| Formula | Symmetry | Functional | Result |
|---|---|---|---|
| tetragonal RuPdAl2 | P4/mmm | DFT-r2SCAN | unit-cell volume 54.16 Å³; number of formula units Z 1 |
| cubic PdAl2 | Fm-3m | DFT-PBEsol | unit-cell volume 204.3 Å³; number of formula units Z 4; volume per atom 17.03 Å³ |
| orthorhombic PtNi | Pmmn | DFT-PBEsol | unit-cell volume (4 atoms) 51.72 Å³ |
| tetragonal RuNiCoAl2 | I4mm | MACE-MPA-0 (machine-learned potential) | unit-cell volume 128.0 Å³; number of atoms in the cell 10 |
| rhombohedral ordered Cs2.5Na0.5As | R-3m | r2SCAN+rVV10 | unit-cell volume (hexagonal axes, 24 atoms) 1016 Å³; volume per atom 42.33 Å³ |
| Cs2FeO(PO4) | Ama2 | r2SCAN+U | unit-cell volume (Z = 4) 712.8 Å³ |
| Au2Cu3 | Fdd2 | DFT-r2SCAN | unit-cell volume 564.3 Å³; number of atoms in the cell 40; volume per atom 14.11 Å³ |
| orthorhombic In2GaN3 | Cmc2_1 | r2SCANh | unit-cell volume (24 atoms) 333.6 Å³; volume per atom 13.90 Å³ |
| rhombohedral Ir3Se8 | R-3 | optB86b-vdW | unit-cell volume (hexagonal axes) 650.8 Å³; number of atoms in the cell 33 |
| rhombohedral HfV2C2 | R-3m | DFT-PBEsol | unit-cell volume (hexagonal axes) 170.4 Å³; number of formula units Z 3; volume per atom 11.36 Å³ |
| cubic AlZr4S8 | F-43m | DFT-r2SCAN | unit-cell volume 1128 Å³; number of atoms in the cell 52; volume per atom 21.70 Å³ |
| orthorhombic WRh2Co | Ama2 | DFT-r2SCAN | unit-cell volume 213.6 Å³; number of atoms in the cell 16; volume per atom 13.35 Å³ |
| RbMgInTe2 | Cmme | PET-MAD-S 1.6 (machine-learned potential) | unit-cell volume (20 atoms) 842.3 Å³; volume per atom 42.12 Å³ |
| monoclinic Ba2H2BrCl3 | Pm | PET-OMat-S (machine-learned potential) | unit-cell volume 215.2 Å³; number of formula units Z 1; volume per atom 26.90 Å³ |
| cubic GeSi | Fm-3m | DFT (LDA) | unit-cell volume 136.1 Å³; number of formula units Z 4 |
| Ca3MnBi2O9 | P-3m1 | HSEsol | unit-cell volume (Z = 1) 200.9 Å³ |
| monoclinic VMo3SSe7 | Pm | r2SCAN+D3(BJ) | unit-cell volume (12 atoms) 239.4 Å³ |
| orthorhombic VW2N3 | Amm2 | PET-MAD-S 1.6 (machine-learned potential) | unit-cell volume 116.2 Å³; number of atoms in the cell 12 |
| cubic Ni9P8 | Fm-3m | DFT-PBE | unit-cell volume 973.1 Å³; number of formula units Z 4 |
| NdY2ZrCr6Mn2Al6C6 | Cm | DFT-r2SCAN | unit-cell volume 661.9 Å³; number of atoms in the cell 48 |
| RbBiZrS4 | P2/m | r2SCAN+rVV10 | unit-cell volume (7 atoms) 210.0 Å³ |
| trigonal CsNaPH | P3m1 | MACE-MPA-0 (machine-learned potential) | unit-cell volume (4 atoms) 110.5 Å³ |
| cubic ordered Al0.75Ga0.25As | P-43m | DFT (LDA) | unit-cell volume (8 atoms) 178.4 Å³ |
| tetragonal ZrPd5Ga | P4/mmm | DFT-r2SCAN | unit-cell volume 112.7 Å³; number of atoms in the cell 7 |
| trigonal SrZnSbH | P3m1 | DFT-r2SCAN | unit-cell volume 85.52 Å³; number of atoms in the cell 4 |
| C18H16N2O4 | P-1 | PET-OMat-S+D3(BJ) (machine-learned potential) | unit-cell volume (Z = 1) 374.1 Å³ |
| tetragonal Ir4MgZnTi2 | I4/mmm | DFT-PBEsol | unit-cell volume 226.4 Å³; number of formula units Z 2 |
| Ba4Pd11Cd2 | R-3m | DFT-r2SCAN | unit-cell volume (hexagonal axes) 1113 Å³; number of atoms in the cell 51 |
| TiMnAs | Pnma | DFT-r2SCAN | unit-cell volume (Z = 4) 175.2 Å³; volume per atom 14.60 Å³ |
| trigonal MgZnO2 | P3m1 | PBEsol+D3 | unit-cell volume 47.13 Å³; number of formula units Z 1 |
| trigonal In2Ga3BN6 | P3m1 | PET-OMAD-S (machine-learned potential) | unit-cell volume 141.8 Å³; number of formula units Z 1; volume per atom 11.82 Å³ |
| Ba2CoNi4Ge4 | C2/m | DFT-r2SCAN | unit-cell volume 425.7 Å³; number of formula units Z 2 |